First-principles data

1. triclinic Cs5NiO2(O2)2 (#2): r²SCAN+U volume per atom 24 Å³ per atom
2. hexagonal KHgAs (#194): r²SCAN+rVV10 imaginary dielectric function ε2 (interband only) at 0.5 eV 12, imaginary dielectric function ε2 (interband only) at 0.75 eV 8.4, imaginary dielectric function ε2 (interband only) at 1 eV 8.1, imaginary dielectric function ε2 (interband only) at 1.25 eV 7.2, imaginary dielectric function ε2 (interband only) at 1.5 eV 5.8, imaginary dielectric function ε2 (interband only) at 2 eV 4.9
3. tetragonal CaAg2O4 (#88): r²SCAN Ag RMS displacement per axis at 0 K 0.033 Å, Ca RMS displacement per axis at 0 K 0.049 Å, O RMS displacement per axis at 0 K 0.056 Å
4. orthorhombic K3PdHg2 (#71): r²SCAN bulk elastic modulus 10 GPa
5. C4H6N6O3 (C2/c): HSE06+D3 shortest O–neighbor distance in the first coordination shell 0.992 Å, longest center-to-vertex distance in the O coordination polyhedron 1.352 Å
6. orthorhombic BaCuMg2Se4 (#63): r²SCAN mean ε2 over 800–2500 nm (interband only, no Drude term) 4.7
7. tetragonal Nb5Cr4Al (#123): r²SCAN average QTAIM charge of Nb 0.31 e, average QTAIM charge of Cr -0.33 e, average QTAIM charge of Al -0.20 e
8. tetragonal Y2CoRh (#123): r²SCAN NN Y–Co separation 2.94 Å, NN Y–Rh separation 2.96 Å